Computed values

| crystal | space group | method | result |
|---|---|---|---|
| orthorhombic SrNi2Ge2 | No. 69 | SOGGA | volume of the unit cell 342.6 Å³; number of formula units Z 4; volume per atom 17.13 Å³ |
| orthorhombic SnSi3C2Ge2 | No. 35 | GFN1-xTB (tight binding) | volume of the unit cell 260.7 Å³; number of formula units Z 2 |
| orthorhombic CsCuHF5 | No. 40 | r²SCAN | volume of the unit cell 517.4 Å³; number of atoms in the cell 32 |
| RhBi2 | P21/c | r2SCAN+rVV10 | volume of the unit cell 292.8 Å³; number of formula units Z 4 |